{"compound": "Al10Ge2O19", "space_group": "Cmc21", "system": "nitrogen dopant on an oxygen site (site 15 of 15), 1 in every 38 substituted", "method": "DFT-PBEsol", "total magnetic moment per cell [Bohr magnetons]": 1, "largest single-site spin moment (m_max) [Bohr magnetons]": 0.588}
{"compound": "Ba3Zr2O6", "space_group": "I4/mmm", "method": "DFT (r2SCAN)", "imaginary part of the interband dielectric function at 0.5 eV": 6.9, "imaginary part of the interband dielectric function at 0.75 eV": 4.3, "imaginary part of the interband dielectric function at 1 eV": 4.6, "imaginary part of the interband dielectric function at 1.25 eV": 3.3, "imaginary part of the interband dielectric function at 1.5 eV": 1.8, "imaginary part of the interband dielectric function at 2 eV": 1.1}
{"compound": "InAsS4", "space_group": "I-4", "system": "tin dopant on an indium site", "method": "r²SCAN+rVV10 with HSE06 band edges", "remark": "further charges may be stable", "zero-phonon energy for hole capture at a centre of charge -1 [eV]": 1.90, "structural relaxation energy after a defect of charge -1 captures a hole [eV]": 0.77, "mean phonon energy ħω for hole capture at q = -1 [meV]": 18, "lower bound on the electron–phonon coupling strength (Huang–Rhys S) for hole capture at defect charge -1": 42.5, "classical barrier for nonradiative hole capture in charge state -1 [eV]": 0.41, "emission peak energy for radiative hole capture in charge state -1 [eV]": 1.12}
{"compound": "Ba3Pd2Pt7", "space_group": "R-3m", "method": "DFT (r2SCAN)", "CIELAB lightness": 80, "a* value": 0.00, "yellowness (b*)": 4, "C* value in CIELAB color space": 4}
{"compound": "Tl3OAt", "space_group": "P63/mmc", "method": "hybrid DFT (HSE06)", "theoretical Eg^dir [eV]": 1.59, "theoretical electronic band gap Eg with SOC included [eV]": 1.27, "theoretical spin-orbit-corrected direct band-gap energy [eV]": 1.27}
{"compound": "InGaN2", "space_group": "Pmc21", "method": "DFT (r2SCAN)", "1D u_rms(In) at 298 K [Å]": 0.067, "1D u_rms(Ga) at 298 K [Å]": 0.063, "1D u_rms(N) at 298 K [Å]": 0.069}
{"compound": "monoclinic silver carbonate", "experiment": "band gap = 2.5 eV (monoclinic)", "method": "hybrid DFT (HSE06)", "theoretical Eg^dir [eV]": 2.65, "theoretical electronic band gap Eg with SOC included [eV]": 1.88}
{"compound": "hexagonal Ga2S3", "space_group": "P61", "system": "Ga on S's site, site 6a at 0.0 0.35 0.87", "method": "r²SCAN with HSE06 band edges", "remark": "further charges may be stable", "unpaired electron number in the q = +3 state": 0.00, "unpaired electron number in the q = +2 state": 1, "unpaired electron number in the q = +1 state": 0.00, "unpaired electron number in the q = -1 state": 0.00}
{"compound": "Cs3Pb2I3Br4", "space_group": "Immm", "method": "r²SCAN+rVV10", "theoretical spin-orbit-corrected direct band-gap energy [eV]": 1.22}
{"compound": "InGa3N4", "space_group": "P-4m2", "system": "uniaxially strained by +0.75% along [100]", "method": "PET-OMat-S+D3(BJ) (machine-learned potential)", "atomic volume [Å³/atom]": 13}
{"compound": "Ag3HgBr2F6", "space_group": "C2/m", "method": "DFT (r2SCAN)", "hole effective mass along the b axis [m0]": 0.57, "hole eff. mass (5° from c) [m0]": 1.3, "hole effective mass at 5° from the normal to the bc plane [m0]": 1.9}
{"compound": "Ga2AlVO6", "space_group": "C2/c", "system": "at T = 300 K", "method": "r²SCAN+U", "third- to second-order force ratio F3/F2 in percent at classical thermal displacements": 14, "four-phonon percentage of the total scattering rate of heat-carrying phonons": 2, "percentage contribution of tunneling to thermal conductivity": 1}
{"compound": "chromium disilicide", "space_group": "Fddd", "method": "DFT (r2SCAN)", "remark": "may be too low, without LO-TO splitting", "maximum phonon frequency [1/cm]": 512}
{"compound": "lanthanum selenite", "space_group": "Pnma", "system": "chlorine dopant on an oxygen site, 4c (0.16, 0.25, 0.07)", "method": "r²SCAN with HSE06 band edges", "zero-phonon energy for hole capture at a centre of charge -1 [eV]": 2.61, "structural relaxation energy after a defect of charge -1 captures a hole [eV]": 1.08, "mean phonon energy ħω for hole capture at q = -1 [meV]": 54, "lower bound on the electron–phonon coupling strength (Huang–Rhys S) for hole capture at defect charge -1": 19.9, "classical barrier for nonradiative hole capture in charge state -1 [eV]": 0.54, "emission peak energy for radiative hole capture in charge state -1 [eV]": 1.53}
{"compound": "Na2TlSn2Cl7", "space_group": "Imm2", "method": "r²SCAN+rVV10 shifted to the HSE06 gap", "theoretical optical absorption onset relative to Eg [eV]": 0.00, "absorption threshold for vertical transitions at α = 10 μm⁻¹ [eV]": 3.02, "absorption coefficient at 589 nm from direct transitions [per μm]": 0.00, "ideal PCE at 0.5 μm absorber thickness (direct transitions only) [%]": 12.8}
{"compound": "Fe2Co3PdNi2", "space_group": "Cmmm", "method": "PET-OMat-S (machine-learned potential)", "K0 [GPa]": 182}